{"compound": "Al1 Mg1 Sb1 Te1", "space_group": "Pmn2_1", "system": "point defect Zr_Al", "method": "the study of a defect in HSE06 (with r2SCAN+rVV10's lattice and size correction)", "HSE06 depth of the Zr donor level below the CBM [eV]": 1.11, "defect acceptor charge transition level (CTL) relative to EV from the HSE06 hybrid functional [eV]": 2.18, "HSE06-calculated depth ΔE of the deepest defect level from the closer of Ec and Ev [eV]": 1.11}